Computed values

With r²SCAN+U, we obtain for CrGaNa₂O₄ [P2/m] an oxygen 2p occupation number per atom of 5.1 and a VBM-referenced center of mass of the occupied O 2p partial DOS of -2.87 eV.